Computed values

PbCl2-type SrF2 was studied in SevenNet-l3i5 (machine-learned potential), where its conventional cell volume equals 185.1 Å³ and its number of atoms in the cell equals 12.

Within MACE-MPA-0 (machine-learned potential), InSn3 (I4/mmm) is found to have a cell volume V (8 atoms) of 220.2 Å³.

cubic Ca3Ag (Pm-3m) was studied in PET-OMat-S (machine-learned potential), where its unit-cell volume equals 130.8 Å³, its number of atoms in the cell equals 4 and its volume per atom equals 32.70 Å³.

Hg4SeTeS2 (Pmm2) was studied in LDA, where its unit cell volume equals 221.8 Å³ and its number of atoms in the cell equals 8.

orthorhombic CsErSe3S (Aem2) was studied in MACE-MPA-0 (machine-learned potential) (remark: not the ground state), where its unit cell volume (Z = 4) equals 691.9 Å³ and its volume per atom equals 28.83 Å³.

Within HSE06, tetragonal AgCuZnSiTe4 (I-4) is found to have a cell volume V of 455.5 Å³, a number of atoms in the cell of 16 and a volume per atom of 28.47 Å³.

Within HSE06, KNbO3 (P4mm) is found to have a unit cell volume of 64.79 Å³, a number of atoms in the cell of 5 and a volume per atom of 12.96 Å³.

RbKAgNbO4 (I-4) was studied in MACE-MPA-0 (machine-learned potential), where its unit-cell volume (16 atoms) equals 340.3 Å³ and its volume per atom equals 21.27 Å³.

Mn2Au6Ga (P42/mnm) was studied in r²SCAN, where its volume of the conventional unit cell (Z = 2) equals 301.5 Å³.

rhombohedral La2CoNiSe6 (R-3) was studied in GGA-PBEsol, where its volume of the unit cell (hexagonal axes) equals 615.3 Å³ and its number of formula units Z equals 3.

Within optB88-vdW, trigonal ZrSSe (P3m1) is found to have a volume of the conventional unit cell (Z = 1) of 73.35 Å³.

Within MACE-MPA-0 (machine-learned potential), tetragonal Mo4WRu3 (P4/mmm) is found to have a conventional cell volume of 121.8 Å³ and a number of atoms in the cell of 8.

Within PET-OMat-S (machine-learned potential), Ni3Ag2Cu2 (C2/m) is found to have a conventional cell volume (14 atoms) of 181.5 Å³.

Within HSE06, cubic Cs2CaMgF6 (Fm-3m) is found to have a unit cell volume (Z = 4) of 664.0 Å³.

Within PET-OMat-S (machine-learned potential), hexagonal LaH2F (P6/mmm) is found to have a volume of the unit cell of 70.83 Å³ and a number of formula units Z of 1.

ScAl3CO4 (R3m) was studied in r²SCAN, where its conventional cell volume (hexagonal axes, Z = 3) equals 280.3 Å³.